Computed values

compound	symmetry	case	theory	remark	result
YCrSeO6	P-31c	-	HSE	-	maximum absolute local magnetic moment on Cr (atomic-sphere integration) 2.41 Bohr magnetons
Au2Sn3Pb	Pn-3m	-	HSE	without LO-TO splitting	top zone-centre optical mode 129 1/cm
K2Ni4Te3Se	Amm2	-	PBEsol+DMFT	-	highest long-lived on-site d-electron moment in the paramagnetic (PM) phase 0.187 Bohr magnetons; largest instantaneous d-shell magnetic moment 1.011 Bohr magnetons; ratio of the quasiparticle effective mass to the band mass 1.646
LaBiO3	R-3	at 300 kelvin	r²SCAN	-	median mean free path of heat-carrying phonons 10 nm; median heat-carrier speed 1.9 km s⁻¹; median lifetime of the phonons responsible for heat conduction 4.6 ps